First-principles data

crystal & space group & theory & remark & result \\
\hline
trigonal Sm$_{2}$O$_{2}$Se (01$\bar{1}$1) with a fcc Ag (111) overlayer & - & r2SCAN+rVV10 & this method failed a lab check: work of separation & work of separation 0.849 J/m² \\
amorphous Hf57Si34Sc9 oxide & - & DFT-r2SCAN & a learned potential made the glass & static dielectric constant 13.233 \\
Cs2 Se1 & Pnma & r2SCAN+rVV10 & - & vibrational free energy (50 K) 9 meV/atom; vibrational free energy (100 K) -4 meV/atom; vibrational free energy (200 K) -45 meV/atom; vibrational free energy (298 K) -98 meV/atom; vibrational free energy (600 K) -306 meV/atom; vibrational free energy (1000 K) -642 meV/atom \\
Al3 Mo4 Nb1 & P4/mmm & DFT-r2SCAN & - & volume 16 Å³/atom \\